First-principles data

Q: What does DFT (r2SCAN) give for ErZrSb (space group I4/mmm) (remark: metallic, and in good metals electrons carry most of the heat)?
A: The B/G is 1.93, the speed of sound (longitudinal) is 4.09 km s⁻¹, the shear wave velocity is 2.26 km s⁻¹, the average sound velocity is 2.52 km s⁻¹, the Debye temperature is 257 K and the amorphous limit of the lattice thermal conductivity is 0.56 W/(m·K).

Task: estimate the r²SCAN+rVV10 result for TlAgGeBr$_4$ (space group P2$_1$/m).
Answer: E above hull 47 meV/atom, cohesion energy 2.83 eV per atom, density ρ 5.61 g cm⁻³ and ΔE$_f$ with SOC -0.584 eV per atom

Task: estimate the HSE06 + SOC result for conduction-band electrons in NbIrS$_4$ (space group Pmn2$_1$).
Answer: Seebeck coefficient S at T = 900 K and doping concentration 1e+18 cm⁻³ -347 μV/K, Seebeck coefficient S at T = 900 K and doping concentration 1e+19 cm⁻³ -494 μV/K, Seebeck coefficient S at T = 900 K and doping concentration 1e+20 cm⁻³ -328 μV/K and Seebeck coefficient S at T = 900 K and doping concentration 1e+21 cm⁻³ -132 μV/K

Q: What does PBEsol+DMFT give for a neutral N interstitial in Mn10Ge3Si3 (space group P-62m) (32-atom cell)?
A: The highest long-lived on-site d-electron moment in the paramagnetic (PM) phase is 2.993 μB and the maximum instantaneous local moment of a d shell is 3.276 μB.

Q: What does DFT (r2SCAN) give for VAu$_2$N (space group Imm2)?
A: The atomic volume is 13 Å^3/atom.

Task: estimate the DFT (r2SCAN) result for SrCaInN (space group Cmcm).
Answer: ħω_p 2.57 eV, RMS Fermi velocity 4.65 ×10⁵ m/s, resistivity–mean free path product (ρλ) 38.2 ×10⁻¹⁶ Ω m², ω$_p$,min 0.58 eV, ω$_p$,max 3.35 eV and ρλ product along the best axis 22.7 ×10⁻¹⁶ Ω m²

Task: estimate the AMSET without the carriers' screening of phonons (r²SCAN's bands fitted to HSE06's, with spin-orbit coupling) result for CuBe$_2$GaSe$_4$ (space group I$\bar{4}$2m).
Answer: POP share of the total hole scattering rate at 600 K (pure crystal) 97 %, AMSET peak σS² along the most favorable axis divided by σS² along the least favorable axis at equal p-type doping and 600 K 1.3, doping-optimised p-type AMSET power factor along the most favourable axis at 600 K 16.0 μW/(cm K²), hole conductivity σ$_p$ from AMSET (10¹⁹ holes/cm³, 600 K) 33 S/cm and AMSET-calculated mobility at 600 K for a hole concentration of 10¹⁹ cm⁻³ 21 cm² V⁻¹ s⁻¹

Task: estimate the r²SCAN+rVV10 result for the interface between Ag (111) and Ta-terminated ε-Fe2N-structured Ta$_2$N (0001).
Answer: work of separation 3.24 J/m^2, interfacial work of adhesion (bounded above by 2γ of the metal) 2.48 J/m^2, equilibrium wetting angle θ$_{eq}$ 0 deg and equilibrium interface separation d$_{eq}$ 2.39 Å